Simulation summary

Q: What does DD-r2SCANH with spin-orbit coupling give for P-phase NaNbO3 [Pbcm, orthorhombic] (on the r2SCAN structure)?
A: The computed band-gap energy is 4.53 eV.
In experiments on it, the band gap is 3.48 eV.

Q: What does DFT-PBEsol give for Ag2CdSiSe2Te2 [Cm, monoclinic] (remark: doubtful: the gap is so narrow that the bands may be inverted)?
A: The directional harmonic mean hole mass ⟨1/mh*⟩⁻¹ is 0.170 mₑ.

Q: What does RPA@r2SCAN give for Cu3Au-type Pt3In?
A: The ΔHf is -0.46 eV/atom.

Task: estimate the DFT-r2SCAN result for the (110) surface of Co7NiSi16 [Fm-3m] (no spin).
Answer: surface formation energy 1.92 J/m^2

Task: estimate the PBE0 result for Si on Hf's site next to Y on Hf's site in HfSiO4 [I41/amd] (remark: the host may rearrange around Si_Hf–Y_Hf(+1)).
Answer: charge-state transition level (0/+) referenced to the VBM 0.98 eV

Task: estimate the DFT-r2SCAN result for TaNb2Sb3 [Imm2, orthorhombic] (at 3 GPa).
Answer: length of lattice vector a 3.703 Å, lattice parameter b 3.705 Å, lattice parameter c 36.34 Å, mass per unit volume 9.752 g/cc, average nearest-neighbor distance 2.775 Å and minimum first-shell distance around Sb 2.769 Å

Q: What does DFT-PBEsol give for FeCo3B4 [Pmm2, orthorhombic]?
A: The mass per unit volume is 7.529 g/cc, the average nearest-neighbor distance is 1.953 Å, the length of lattice vector a is 2.802 Å, the lattice parameter b is 3.020 Å, the lattice parameter c is 7.191 Å and the Co-site bond length averaged over the 7 nearest neighbours is 2.094 Å.

Task: estimate the HSE06 + spin-orbit coupling result for holes in Ag2CdSnSe2S2 [Fmm2, orthorhombic].
Answer: Seebeck coefficient (1e+18 cm⁻³ doping, 300 K) 484 μV K⁻¹, Seebeck coefficient (1e+19 cm⁻³ doping, 300 K) 291 μV K⁻¹, Seebeck coefficient (1e+20 cm⁻³ doping, 300 K) 128 μV K⁻¹ and Seebeck coefficient (1e+21 cm⁻³ doping, 300 K) 69 μV K⁻¹

Task: estimate the r2SCAN with HSE06 band edges result for Cd on Cu's site in Cu2CdSiSe4 [Pmn21] (in the growth that favours it most) (remark: further charges may be stable).
Answer: formation energy at the VBM for charge state +1 -0.11 eV and formation energy at the VBM for charge state 0 1.44 eV

Task: estimate the r2SCAN + spin-orbit coupling result for electrons in Cd3BeTe4 [I-42m].
Answer: peak τ-scaled power factor σS²/τ at 600 K under the constraint abs(S) ≥ 100 μV K⁻¹ 3.8 ×10¹⁰ W/(m K² s)

Task: estimate the DFT-r2SCAN result for K2Li2CeO4 [C2/m, monoclinic].
Answer: ΔE_hull 23 meV atom⁻¹, cohesive energy (E_coh) 4.64 eV/atom and mass per unit volume 3.81 g/cc

Task: estimate the r2SCAN+U result for Na2NiVF7 [Imma, orthorhombic].
Answer: c-axis hole effective mass 42 mₑ and hole effective mass along [100] 42 mₑ

Task: estimate the DFT-r2SCAN result for LuBiO3 [R3c, rhombohedral].
Answer: bulk modulus K 59 GPa

Q: What does DFT-r2SCAN give for Mn4As6S3 [R3m, rhombohedral]?
A: The ΔHf is -0.38 eV/atom.

Task: estimate the rVV10 result for CoPb2I6 [C2/m, monoclinic].
Answer: max. atomic spin moment ms 2.411 Bohr magnetons

Q: What does r2SCAN+rVV10 give for MnRu3Ga2 [P-3m1, trigonal]?
A: The ΔHf is -0.35 eV/atom.

Q: What does DFT-r2SCAN give for Mg2CuIn [I4/mmm, tetragonal]?
A: The minimum magnesium–copper bond distance d_min is 2.95 Å and the minimum magnesium–indium bond distance d_min is 2.95 Å.

Task: estimate the r2SCAN+rVV10 result for SrCa5Se6 [C2/m, monoclinic] (at 300 K).
Answer: grain-interior phonon thermal conductivity parallel to a at 100 nm grain size 5.6 W/(m·K), lattice thermal conductivity along the b axis within a single 100 nm grain 5.0 W/(m·K) and lattice thermal conductivity κL of an individual 100 nm crystallite along the c axis 5.7 W/(m·K)

Q: What does AM05 give for ZrTi2Ta6 [C2/m, monoclinic]?
A: The average DOS within approximately ±0.2 eV of the Fermi level is 1.655 states/eV per atom.

Task: estimate the DFT-r2SCAN result for La3HfN4 [Cmmm].
Answer: average volume of lanthanum atoms by Bader partitioning 19.4 Å³, average volume of hafnium atoms by Bader partitioning 12.2 Å³ and average volume of nitrogen atoms by Bader partitioning 15.2 Å³

Q: What does DFT-r2SCAN give for a (001)-oriented surface of Cu2MgSiSe2S2 [C2, monoclinic] (half a layer of Mg termination above Se)?
A: The surface formation energy is 0.56 J/m^2.

Task: estimate the r2SCAN+U result for Mo2O4(PO4) [P2_12_12_1, orthorhombic].
Answer: shear modulus μ 66.6 GPa, Young's modulus 149 GPa, mass per unit volume 3.87 g/cc, bulk modulus (K) 62.7 GPa and AU 0.24

Task: estimate the DFT-r2SCAN result for Ga2Se2S [Cc, monoclinic] (at 600 K).
Answer: cutoff frequency for 50% of the phonon heat transport 39 cm^-1 and cutoff frequency for 90% of the phonon heat transport 75 cm^-1

Q: What does DFT-r2SCAN give for a (112)-oriented surface of Ruddlesden–Popper Ba3Sn2O7 (Ba (out of BaO) termination above O (out of BaO) and 2 O, from the bulk band edges)?
A: The surface IP is 4.38 eV.